Crystal; Symmetry; Theory; Result
W2V2Se7Te; No. 156; PBE+D3(BJ); volume of the unit cell (12 atoms) 240.5 Å³
Cs3ZnI5; I4/mcm; r2SCAN+rVV10; unit cell volume (36 atoms) 1640 Å³